compound, symmetry, method, result, measured
behoite (beryllium hydroxide), -, r2SCAN shifted to the HSE06 gap, refractive index at 589 nm for light polarized along a 1.54; refractive index n along [010] at λ = 589 nm 1.54; index of refraction for c-polarized light (589 nm) 1.53, "refractive index = 1.544 (behoite (β), mean or single listed index)"
Ba2AgTe, Cmcm, r2SCAN+rVV10, plasma frequency 2.34 eV; √⟨v_F²⟩ 3.30 ×10⁵ m/s; product of electrical resistivity ρ and carrier mean free path λ 34.6 ×10⁻¹⁶ Ω m²; lowest free-carrier plasma energy 0.83 eV; maximum plasma frequency 3.08 eV; resistivity scaling figure of merit ρλ for the best axis 21.8 ×10⁻¹⁶ Ω m², -